We ran EV93 on MgCaSrP$_2$ (space group Cmc2$_1$) and found that its mean electron effective mass is 0.38 m_e. We ran r2SCAN on Tl3Ca2SbO6 (space group C2/m) and found that its mean electron effective mass is 0.34 m_e. When AuPO$_4$ (gold(III) phosphate) (space group C2/c) is calculated with r2SCAN, the mean electron effective mass is 5.00 m_e. When ZnSn$_2$Mg$_3$O$_6$ (space group P4mm) (pressure: 4.5 GPa) is calculated with LDA, the mean electron effective mass is 0.30 m_e. We ran LMBJ on CdZnCaSO$_6$ (space group R3) and found that its mean electron effective mass is 0.43 m_e. When MgCdGe2O6 (space group C2/c) is calculated with r2SCAN, the mean electron effective mass is 0.33 m_e. When PuCe$_2$Na$_3$Te$_6$ (space group C2/m) is calculated with r²SCAN+rVV10, the mean electron effective mass is 14.00 m_e. We ran PBEsol on Mg4SnZnO6 (space group C2/m) and found that its mean electron effective mass is 0.82 m_e.